DFT results

At the PET-OMAD-S (machine-learned potential) level, rock salt MgS shows a unit cell volume of 138.8 Å³, a number of formula units Z of 4 and a volume per atom of 17.35 Å³.

According to GFN1-xTB (tight binding), W3MoS2Se6 [P3m1] has a cell volume V of 221.9 Å³ and a number of formula units Z of 1.

According to r2SCAN+rVV10, RbI2Br [Pnma] has a volume of the unit cell of 626.1 Å³ and a number of formula units Z of 4.

According to r2SCAN, V2O2F [C2/c] has a unit-cell volume (20 atoms) of 212.4 Å³ and a volume per atom of 10.62 Å³.

According to PBEsol, MnBe [Pm-3m] has a unit cell volume of 19.20 Å³, a number of formula units Z of 1 and a volume per atom of 9.600 Å³.

According to PET-MAD-S 1.6+D3(BJ) (machine-learned potential), CaMgCl4 [C2/m] has a unit cell volume of 296.3 Å³, a number of formula units Z of 2 and a volume per atom of 24.69 Å³.

At the PBE+U level, Li4SbFe3O8 [C2/m] shows a unit cell volume of 320.6 Å³ and a number of atoms in the cell of 32.

At the r2SCAN level, K2Na2GaVN4 [P2/c] shows a unit cell volume (Z = 2) of 307.8 Å³ and a volume per atom of 15.39 Å³.

At the r2SCAN+rVV10 level, K2CeAu2Se4 [C2/m] shows a volume of the conventional unit cell (18 atoms) of 469.3 Å³.

At the r2SCAN level, CuAl2PN4 [I-42m] shows a cell volume V of 159.4 Å³ and a number of formula units Z of 2.

According to MACE-MPA-0+D3(BJ) (machine-learned potential), Y2InN3 [C2/m] has a unit cell volume (Z = 4) of 331.4 Å³.

According to r2SCAN, GdNiAl2 [Cmcm] has a unit cell volume of 288.3 Å³ and a number of formula units Z of 4.

According to r2SCAN+U, α-Cu3V2O8 [P-1] has a unit cell volume (13 atoms) of 155.2 Å³.

According to r2SCAN+D3(BJ), Cd6TeS5 [Cm] has a unit cell volume of 629.6 Å³, a number of formula units Z of 2 and a volume per atom of 26.23 Å³.

According to MACE-MPA-0 (machine-learned potential), GeSiO4 [C2] has a conventional cell volume of 395.8 Å³, a number of atoms in the cell of 24 and a volume per atom of 16.49 Å³.

At the optB86b-vdW level, MgZr2N3I [P4/mmm] shows a unit cell volume of 107.6 Å³ and a number of atoms in the cell of 7.

At the LDA level, Sr4Br7Cl [Pm] shows a unit cell volume of 375.8 Å³ and a number of formula units Z of 1.

According to PBEsol, RhS2 [Pa-3] has a unit cell volume of 181.7 Å³ and a number of atoms in the cell of 12.

At the r2SCAN level, ZnSc2HfO6 [R-3] shows a unit cell volume (hexagonal axes) of 364.3 Å³, a number of formula units Z of 3 and a volume per atom of 12.14 Å³.

According to r2SCAN, Fe2BeAl [I4/mmm] has a cell volume (Z = 2) of 91.12 Å³.

At the r2SCAN+rVV10 level, BeZn3Te4 [R3m] shows a unit cell volume (hexagonal axes, 24 atoms) of 640.8 Å³ and a volume per atom of 26.70 Å³.

At the r2SCAN level, SrPd2AsP [I4/mmm] shows a conventional cell volume (Z = 4) of 383.8 Å³.

At the PET-OMat-S (machine-learned potential) level, Ag2Al [Pmmn] shows a unit cell volume (6 atoms) of 103.0 Å³.

According to PBEsol, LuTiN2 [P4/mmm] has a cell volume (Z = 1) of 44.48 Å³.